Computed values

Calculations on orthorhombic GeSi (Fmmm, no. 69) with MS2 (remark: doubtful) yield a unit cell volume of 263.5 Å³ and a number of formula units Z of 8.

Calculations on IrPt2Al4 (C2/m) with SG4 yield a cell volume V of 210.5 Å³ and a number of formula units Z of 2.